Computed values

Within r2SCAN, rhombohedral Na$_{4}$Pd$_{3}$O$_{8}$ (R$\bar{3}$m) is found to have a cell volume V (hexagonal axes, Z = 3) of 552.1 Å³.
Within PET-MAD-S 1.6 (machine-learned potential), Sr3Mg3SeTeS4 (C2) is found to have a cell volume V of 1172 Å³ and a number of atoms in the cell of 48.
Within PBE, tetragonal TlHg$_{2}$InTe$_{4}$ (I$\bar{4}$2m) is found to have a cell volume V (Z = 2) of 652.3 Å³ and a volume per atom of 40.77 Å³.
Within PBEsol, tetragonal HfTaCN (P4/mmm) is found to have a cell volume V of 44.89 Å³ and a number of atoms in the cell of 4.